{"formula": "TiMnPdCd", "sg": "Pmmm", "case": "(010) plane strained biaxially by -1.5%", "xc": "DFT-PBEsol", "remark": "doubtful", "maximum distance from Ti to its first-shell neighbors [Å]": 2.921, "strain perpendicular to the (010) plane [%]": 1.597}
{"formula": "Ti7Mn2", "sg": "C2/m", "case": "+0.8% biaxial strain in the (001) plane", "xc": "DFT (r2SCAN)", "maximum distance from Ti to its first-shell neighbors [Å]": 3.065, "strain perpendicular to the (001) plane [%]": -0.618}